Computed values

compound & space group & system & functional & remark & result \\
\hline
Al6Zn7 & #166 & - & DFT-r2SCAN & - & 3d-projected local density of states at the Fermi level per eV per zinc atom 0.014; 3p-projected local density of states at the Fermi level per eV per aluminum atom 0.29 \\
ZrHf2C3 & #164 & - & DFT-r2SCAN & - & average DOS within approximately ±0.4 eV of the Fermi level 0.131 states/eV per atom \\
CrCoCu2O4 & #12 & Cl dopant on an O site (ClO) (next to 3 Co and 1 Cu), 1 in 16 & optB88-vdW & doubtful & total spin magnetic moment of the cell 0.979 μB \\
Ga2AgMgBa & #44 & - & DFT-r2SCAN & - & ħω_p 4.25 eV; root-mean-square Fermi velocity 5.80 ×10⁵ m/s; resistivity–mean free path product (ρλ) 17.4 ×10⁻¹⁶ Ω m²; lowest plasma frequency ω_p 4.12 eV; plasma frequency along the direction where it is highest 4.37 eV; ρλ along the most favorable axis 15.6 ×10⁻¹⁶ Ω m² \\
Al3Ga2Ag8 & #12 & - & DFT-r2SCAN & - & Fermi-level density of states 0.25 per eV per atom \\
Cs2TaBr2I4 & C2/m & (110) surface, 19.3 Å film & DFT-r2SCAN & - & E_vac − E_F 3.74 eV \\
InRh4La2Sb3 & #115 & - & DFT-r2SCAN & - & 11 component of the elastic stiffness tensor in Voigt notation 169 GPa; 12 component of the elastic stiffness tensor in Voigt notation 76.0 GPa; 13 component of the elastic stiffness tensor in Voigt notation 109 GPa; 33 component of the elastic stiffness tensor in Voigt notation 173 GPa; 44 component of the elastic stiffness tensor in Voigt notation 41.9 GPa; 66 component of the elastic stiffness tensor in Voigt notation 30.4 GPa \\
naquite (FeSi) & - & (221)-oriented surface, no spin & DFT-PBEsol & may be polar & E_surf 2.97 J/m^2 \\
Co2Fe3SbP6O24 & #1 & - & r2SCAN+U & - & fully spin-polarised energy range at the top of the valence band 0.08 eV; opposite-spin conduction band edge above the CBM 0.11 eV \\
CdLaTlCl6 & #163 & - & r2SCAN+rVV10 & - & energy above the hull (EAH) 98 meV per atom; E_coh 3.70 eV/atom; ρ_calc 3.89 g/cm^3; formation enthalpy with spin-orbit coupling -1.923 eV/atom \\
SnZnAu2Te4 & #82 & on the lattice of Au2ZnGeTe4 & DFT-r2SCAN & without LO-TO splitting & highest Γ-point phonon frequency 191 1/cm \\
Y4AsSe3 & #65 & - & DFT-r2SCAN & - & centroid of the occupied Se 4p PDOS (E_F = 0) -5.16 eV \\
PtVTi2 & #123 & - & DFT-r2SCAN & - & magnitude of the V spin magnetic moment with spin-orbit coupling 1.35 μB \\
C13H15N3O2 & #11 & - & r2SCAN+rVV10 & - & energy above the hull (EAH) 215 meV per atom; E_coh 4.84 eV/atom; ρ_calc 1.43 g/cm^3 \\
beta-V2O5 & - & Mo dopant on a vanadium site (Mo(V)), site 2e at 0.74 0.25 0.22 & r2SCAN+rVV10 with HSE06 band edges & further charges may be stable & unpaired-electron count n_unp at a net charge of +1 0.00; unpaired-electron count n_unp at a net charge of 0 1 \\
FeLi2SiO4 & #31 & - & r2SCAN+U & without LO-TO splitting & highest Γ-point phonon frequency 926 1/cm \\
Eu3LaSi4 & #25 & - & DFT-r2SCAN & - & principal component of the electric field gradient at the lanthanum site -1.68 ×10²¹ V/m²; η_Q(La) 0.31; magnitude of the La quadrupole coupling constant 8.35 MHz; highest ν_NQR(La) 1.77 MHz \\
C12H18Mn3N4O18 & #2 & - & r2SCAN+U+rVV10 & - & shear modulus μ 16.8 GPa; Young's modulus E 43.6 GPa; ν 0.30; ρ_calc 2.22 g/cm^3; modulus of hydrostatic compression 29.3 GPa; elastic anisotropy index Aᵁ 3.8 \\
Al2BAs2Sb & #44 & - & DFT-PBEsol & - & min. optical phonon freq. at Γ (imag. as negative) 90.80 1/cm; relative permittivity ε_r (electronic contribution, averaged over directions) 11.39; κ_l,avg (300 K) 51.32 W m⁻¹ K⁻¹; mean κ_lat of the monoisotopic crystal at room temperature 52.46 W m⁻¹ K⁻¹; long-wavelength refractive index n_∞ averaged over polarisation directions 3.375 \\
InPdF6 & #2 & - & PET-MAD-S 1.6 (machine-learned potential) & - & atomic volume 13.5 Å³ per atom \\
Sm2PrCs3Se6 & #12 & - & r2SCAN+rVV10 & - & shortest Sm–Se bond length 2.94 Å; shortest Pr–Se bond length 2.99 Å; shortest Cs–Se bond length 3.56 Å \\
Sm2SiO4Se & #57 & - & DFT-r2SCAN & - & modulus of hydrostatic compression 115 GPa \\
BeZnS2 & #33 & - & DFT-r2SCAN & - & 11 component of the elastic stiffness tensor in Voigt notation 154 GPa; 12 component of the elastic stiffness tensor in Voigt notation 59.2 GPa; 13 component of the elastic stiffness tensor in Voigt notation 41.5 GPa; 22 component of the elastic stiffness tensor in Voigt notation 158 GPa; 23 component of the elastic stiffness tensor in Voigt notation 43.8 GPa; 33 component of the elastic stiffness tensor in Voigt notation 186 GPa \\
CoBrF2 & #12 & - & DFT-HSE06 & - & maximum magnitude of the atomic-sphere moment μ(Co) 2.65 μB \\